First-principles data

tetragonal Na3SbS4 (space group P-421c) was studied in LAK, where its volume of the conventional unit cell equals 378.2 Å³ and its number of formula units Z equals 2.
RuRh2CoAl4 (space group P4mm) was studied in DFT (PBE), where its volume of the conventional unit cell equals 104.6 Å³ and its number of formula units Z equals 1.
NaLiTa2O6 (space group R3) was studied in DFT (PBEsol), where its volume of the conventional unit cell (hexagonal axes) equals 360.3 Å³, its number of atoms in the cell equals 30 and its volume per atom equals 12.01 Å³.
Within TPSS, PtZn3 (space group P4/mmm) is found to have a volume of the conventional unit cell of 56.91 Å³ and a number of atoms in the cell of 4.
Within PET-OMat-S (machine-learned potential), B7NAs6 (space group R3) is found to have a volume of the conventional unit cell (hexagonal axes, 42 atoms) of 528.2 Å³.
Mg3Mn3Se4Te2 (space group P3m1) was studied in r2SCAN meta-GGA (remark: not the ground state), where its volume of the conventional unit cell equals 338.1 Å³, its number of formula units Z equals 1 and its volume per atom equals 28.18 Å³.
Within r²SCAN+rVV10, TiCuGa (space group P63/mmc) is found to have a volume of the conventional unit cell of 85.14 Å³, a number of formula units Z of 2 and a volume per atom of 14.19 Å³.
Sc2PBi (space group P63/mmc) was studied in OFR2, where its volume of the conventional unit cell equals 176.9 Å³ and its number of formula units Z equals 2.
Ga2Al4N5P (space group P3m1) was studied in HSEsol+SOC, where its volume of the conventional unit cell (Z = 1) equals 141.9 Å³.
In4Al4NP7 (space group Cm) was studied in SevenNet-0 (machine-learned potential), where its volume of the conventional unit cell equals 705.4 Å³ and its number of atoms in the cell equals 32.
ordered Ge0.5Si0.5O2 (space group Cmmm) was studied in rMS-RPBEl, where its volume of the conventional unit cell equals 104.8 Å³, its number of atoms in the cell equals 12 and its volume per atom equals 8.732 Å³.
SrMgGa2Al (space group I-4m2) was studied in DFT (PBEsol), where its volume of the conventional unit cell (Z = 2) equals 217.5 Å³ and its volume per atom equals 21.75 Å³.
BaZnP2O7 (space group P-1) was studied in HSE06 hybrid DFT, where its volume of the conventional unit cell (22 atoms) equals 295.0 Å³ and its volume per atom equals 13.41 Å³.
Ge7C (space group Cm) was studied in SevenNet-l3i5 (machine-learned potential), where its volume of the conventional unit cell (Z = 2) equals 329.4 Å³ and its volume per atom equals 20.59 Å³.
Cs2SnI6 (space group Fm-3m) was studied in DFT (PBEsol), where its volume of the conventional unit cell (36 atoms) equals 1540 Å³ and its volume per atom equals 42.79 Å³.
Within r2SCAN meta-GGA, AgZn2In2 (space group P4/mbm) is found to have a volume of the conventional unit cell (10 atoms) of 198.1 Å³ and a volume per atom of 19.81 Å³.